crystal, symmetry, system, theory, remark, result
BaIrCuGa2, P4/mmm, -, DFT-r2SCAN, -, CIE 1976 lightness 69; CIE 1976 a* coordinate 0.00; b* -4; CIELAB chroma 4
RbOsOCl₄, "C2/m, No. 12", -, r2SCAN+rVV10, -, hole effective mass along b 0.33 m_0; effective hole mass along a direction 3° from the a axis 11 m_0
NiRhAs, "P4/nmm, No. 129", -, r2SCAN + spin-orbit coupling, "The undoped crystal's own electrons and holes change the coefficient by 10 μV/K or more up to 10²¹ per cm³ at 300 K, up to 10²¹ at 600 K and up to 10²¹ at 900 K, and the second set's often at heavier doping and lower temperature too. Those values, of which some even have their sign reversed, hang on the overlap, and on giving electrons and holes the same relaxation time. r2SCAN can close a real gap. HSE06 gives these bands no gap", intrinsic a-axis conductivity per unit relaxation time (σ_a/τ) at T = 300 K 240 ×10¹⁸ per Ω m s; intrinsic a-axis conductivity per unit relaxation time (σ_a/τ) at T = 600 K 240 ×10¹⁸ per Ω m s; intrinsic a-axis conductivity per unit relaxation time (σ_a/τ) at T = 900 K 240 ×10¹⁸ per Ω m s; relaxation-time-normalized electrical conductivity of the undoped crystal parallel to the c axis at 300 K 170 ×10¹⁸ per Ω m s; relaxation-time-normalized electrical conductivity of the undoped crystal parallel to the c axis at 600 K 170 ×10¹⁸ per Ω m s; relaxation-time-normalized electrical conductivity of the undoped crystal parallel to the c axis at 900 K 170 ×10¹⁸ per Ω m s
eta-AuSn₄, "Ccce, No. 68", under biaxial strain of +1.6% in the (010) plane, AM05, -, density of states within about 0.2 eV of the Fermi energy 0.438 states/eV per atom; ΔE vs. the undeformed cell 3.304 meV/atom; mean in-plane stress σ_∥ (positive = tensile) 1.155 GPa